Simulation summary

Within DFT (PBEsol), AgMg$_4$Sc$_4$Zn in #65 (remark: doubtful: it relaxed to a cell whose proportions differ from the given one's by over 8%) is found to have a volume of the conventional unit cell (20 atoms) of 424.3 Å³.
Within PET-MAD-S 1.6 (machine-learned potential), Ge$_2$PbSn in #6 is found to have a unit cell volume of 243.6 Å³, a number of atoms in the cell of 8 and a volume per atom of 30.46 Å³.
Within hybrid DFT (HSE06), O$_{12}$Sb$_2$W$_3$ in #14 is found to have a cell volume V (Z = 4) of 1053 Å³.
BaCu$_2$O$_4$ in #12 was studied in r2SCAN+rVV10, where its unit cell volume equals 646.0 Å³ and its number of atoms in the cell equals 42.
Within DFT (r2SCAN), Co$_5$Pt$_2$Rh in #107 is found to have a unit cell volume of 202.2 Å³ and a number of formula units Z of 2.
Within DFT (PBEsol), CaGaO in P4/nmm is found to have a unit cell volume (Z = 2) of 96.44 Å³.
CaLi$_2$Na$_2$P$_2$ in #166 was studied in DFT (PBEsol), where its unit cell volume (hexagonal axes, Z = 3) equals 402.2 Å³.
Within MACE-MPA-0 (machine-learned potential), LaMnFe in Imma is found to have a cell volume V (12 atoms) of 213.7 Å³ and a volume per atom of 17.81 Å³.
Within DFT (r2SCAN), GaNTi$_2$ in #166 is found to have a unit cell volume (hexagonal axes) of 155.0 Å³ and a number of atoms in the cell of 12.
CGe$_3$Si$_3$Sn in #25 was studied in DFT (PBEsol), where its unit cell volume (Z = 1) equals 152.9 Å³.
Ba$_2$In$_3$Mg$_4$Zn in #115 was studied in DFT (r2SCAN), where its conventional cell volume equals 292.1 Å³, its number of atoms in the cell equals 10 and its volume per atom equals 29.21 Å³.
CuF$_8$V in #2 was studied in r2SCAN+U, where its conventional cell volume (Z = 2) equals 265.2 Å³.
Within DFT (r2SCAN), Al$_2$GeMgO$_6$ in #15 is found to have a unit cell volume (Z = 4) of 446.4 Å³.
Na4ZnGa12P10 in I-43m was studied in DFT (r2SCAN), where its volume of the unit cell equals 1078 Å³, its number of atoms in the cell equals 54 and its volume per atom equals 19.97 Å³.
B19 MoIr in Pmma was studied in MACE-MPA-0 (machine-learned potential), where its unit-cell volume (4 atoms) equals 59.52 Å³.
Within DFT (r2SCAN), C$_3$HfNb$_2$ in #71 is found to have a conventional cell volume (12 atoms) of 139.4 Å³.